{"compound": "BaPu4S8", "space_group": "C2/m", "method": "r2SCAN+rVV10", "V/N [Å^3/atom]": 32.0}
{"compound": "tetragonal Ba3Hf2Se7", "space_group": "I4/mmm", "method": "HSE06+SOC", "intrinsic σ/τ at 600 K [×10¹⁸ per Ω m s]": 0.00093, "intrinsic σ/τ at 900 K [×10¹⁸ per Ω m s]": 0.037}
{"compound": "orthorhombic Y3Pt2Si2 (001)", "space_group": "Cmcm", "system": "top layer Y, then Si", "method": "r²SCAN", "vacuum work function [eV]": 3.10}
{"compound": "orthorhombic PdSn3", "space_group": "Cmce", "method": "r²SCAN", "average atomic basin volume of palladium from Bader analysis [Å3]": 19.8, "average atomic basin volume of tin from Bader analysis [Å3]": 24.0}
{"compound": "tetragonal SrHfTaIr2", "space_group": "I-4m2", "method": "r²SCAN", "Sr-site Vzz [×10²¹ V/m²]": 4.42, "Sr quadrupolar asymmetry parameter ηQ": 0.00, "magnitude of CQ(Sr) [MHz]": 32.6, "highest Sr NQR frequency [MHz]": 5.43, "Hf quadrupolar asymmetry parameter ηQ": 0.00}
{"compound": "tetragonal UPt2Ge2", "space_group": "P4/nmm", "method": "DFT-LDA", "DOS within ~0.2 eV of EF [states/eV per atom]": 2.205, "spin polarization P close to the Fermi level [%]": 76.99, "maximum local spin moment [μB]": 1.985}
{"compound": "triclinic CaCo3(CO3)4", "space_group": "P1", "method": "r2SCAN+U", "electron effective mass at 11° from the a axis [m_0]": 33}
{"compound": "GdLu7O12", "space_group": "I212121", "method": "r²SCAN", "Gd 5d orbital occupancy per atom": 1.2, "Gd 5d-band center vs. VBM (occupied states) [eV]": -2.58, "Gd 4f orbital occupancy per atom": 7.1, "Gd 4f-band center vs. VBM (occupied states) [eV]": -1.99, "Lu 5d orbital occupancy per atom": 1.2, "Lu 5d-band center vs. VBM (occupied states) [eV]": -2.59}